DFT results

formula, space group, case, method, result
C1 N1 Rb1, Pmmn, -, PET-MAD-S 1.6+D3(BJ) (machine-learned potential), lowest optical phonon at the zone centre (negative if imaginary) 38.98 cm⁻¹
inverse perovskite Sr3SnO, -, uniaxial strain ε = +0.8% along [001], AM05, lowest optical phonon at the zone centre (negative if imaginary) 82.33 cm⁻¹
Pb1 S2 Se2 Si1, C2, -, PET-OMat-S (machine-learned potential), lowest optical phonon at the zone centre (negative if imaginary) 40.06 cm⁻¹; mean lattice thermal conductivity at 300 K 1.207 W/(m K); mean lattice thermal conductivity at 300 K with a single isotope of each element 1.214 W/(m K)
Rb2NaInI4, P2/m, -, DFT-r2SCAN, lowest optical phonon at the zone centre (negative if imaginary) 23.85 cm⁻¹; mean electronic relative permittivity 3.401; long-wavelength refractive index (mean over directions) 1.844
Bi1 La2 O2, I4/mmm, -, DFT-HSE06, lowest optical phonon at the zone centre (negative if imaginary) 56.61 cm⁻¹
BeCdO2, I-42d, at 1.5 GPa, DFT-PBEsol, lowest optical phonon at the zone centre (negative if imaginary) 119.1 cm⁻¹; mean lattice thermal conductivity at 300 K 9.046 W/(m K); lattice thermal conductivity across the c axis at 300 K 9.366 W/(m K); lattice thermal conductivity along the c axis at 300 K 8.404 W/(m K); mean lattice thermal conductivity at 300 K with a single isotope of each element 9.272 W/(m K)
Sr2Bi2O7, Imma, +1% biaxial strain in the (010) plane, MACE-MPA-0 (machine-learned potential), lowest optical phonon at the zone centre (negative if imaginary) 39.17 cm⁻¹
Cs3 O2 S2 Ta1, Imm2, -, DFT-PBEsol, lowest optical phonon at the zone centre (negative if imaginary) 41.04 cm⁻¹; mean electronic relative permittivity 2.970; long-wavelength refractive index (mean over directions) 1.724
In2Ga2AsSb3, Pmm2, -, SevenNet-0 (machine-learned potential), lowest optical phonon at the zone centre (negative if imaginary) 40.22 cm⁻¹
Ta2TiSi2C5, P3m1, -3% biaxial strain in the (11-20) plane, DFT-r2SCAN, lowest optical phonon at the zone centre (negative if imaginary) 56.35 cm⁻¹
Hf2 Pd1 W1, P4/mmm, -, rev-vdW-DF2, lowest optical phonon at the zone centre (negative if imaginary) 90.46 cm⁻¹
AgAl2O3Cl, Cm, -, DFT-r2SCAN, lowest optical phonon at the zone centre (negative if imaginary) 32.52 cm⁻¹
211 MAX phase vanadium aluminum carbide, -, biaxially strained by -1% in the (11-20) plane, DFT-HSE06, lowest optical phonon at the zone centre (negative if imaginary) 118.7 cm⁻¹
CaZr2Ir2, I4/mmm, +3% biaxial strain in the (001) plane, PET-OMAD-S (machine-learned potential), lowest optical phonon at the zone centre (negative if imaginary) 100.0 cm⁻¹
Ga3 P1 Sb2, P3m1, -, PET-OMat-S+D3(BJ) (machine-learned potential), lowest optical phonon at the zone centre (negative if imaginary) 28.16 cm⁻¹
SrTiF6 (strontium hexafluorotitanate), R-3m, biaxially strained by -1.5% in the (0001) plane, DFT-r2SCAN, lowest optical phonon at the zone centre (negative if imaginary) -63.15 cm⁻¹; mean electronic relative permittivity 2.548; long-wavelength refractive index (mean over directions) 1.596; birefringence (extraordinary less ordinary index) 0.038
Cd4 S5 Sn1, I4/mmm, -, PET-OMAD-S (machine-learned potential), lowest optical phonon at the zone centre (negative if imaginary) 37.53 cm⁻¹
NbAgCo3Ni, R3m, -0.75% biaxial strain in the (0001) plane, DFT-r2SCAN, lowest optical phonon at the zone centre (negative if imaginary) 123.5 cm⁻¹
Al1 C2 Hf1, P4/mmm, uniaxial strain ε = -2.4% along [001], DFT-r2SCAN, lowest optical phonon at the zone centre (negative if imaginary) 196.4 cm⁻¹
Al1 As2 Ga2 In1 Sb2, Cm, uniaxial strain ε = -1% along [001], DFT-r2SCAN, lowest optical phonon at the zone centre (negative if imaginary) 48.53 cm⁻¹
Al1 Se3 Te1 Tl1 Zn1, P1, biaxially strained by -1% in the (001) plane, PET-MAD-S 1.6 (machine-learned potential), lowest optical phonon at the zone centre (negative if imaginary) 57.23 cm⁻¹
ordered Zr0.5Ti0.5Zn2, F-43m, biaxially strained by +1.5% in the (001) plane, PET-OMat-S (machine-learned potential), lowest optical phonon at the zone centre (negative if imaginary) 93.00 cm⁻¹
Ag2 Cd1 Te4 Th1, P2/m, -, DFT-PBEsol, lowest optical phonon at the zone centre (negative if imaginary) -28.75 cm⁻¹
L12 Pt3Ga, -, -, DFT-PBEsol, lowest optical phonon at the zone centre (negative if imaginary) 94.69 cm⁻¹
Ag7 Ir1, Fm-3m, "(001) plane strained biaxially by +3%, remaining dimensions unchanged", DFT-HSE06, lowest optical phonon at the zone centre (negative if imaginary) 58.89 cm⁻¹
Ti1 Y1 Zr1, P3m1, -, SevenNet-l3i5 (machine-learned potential), lowest optical phonon at the zone centre (negative if imaginary) 44.13 cm⁻¹
Ga4Al3P3Sb4, R3m, +6.75% shear strain between [0001] and [1-100], DFT-PBEsol, lowest optical phonon at the zone centre (negative if imaginary) 28.04 cm⁻¹
Si1 Zn3 Zr2, Pmm2, lattice parameters set to Zr2Zn3Ga values, DFT-PBEsol, lowest optical phonon at the zone centre (negative if imaginary) 92.87 cm⁻¹
SnZrSe4, I-4, -, rev-vdW-DF2, lowest optical phonon at the zone centre (negative if imaginary) 41.60 cm⁻¹
Ba2 F2 Te2 Zn1, P-4m2, -, DFT-HSE06, lowest optical phonon at the zone centre (negative if imaginary) 61.23 cm⁻¹
Ag3 Al2 Ga1 Li3 Sc3, Imm2, -, PET-MAD-S 1.6 (machine-learned potential), lowest optical phonon at the zone centre (negative if imaginary) 57.77 cm⁻¹
LaNi2Ga2, I4/mmm, on the lattice of LaAg2Ga2, DFT-r2SCAN, lowest optical phonon at the zone centre (negative if imaginary) -38.35 cm⁻¹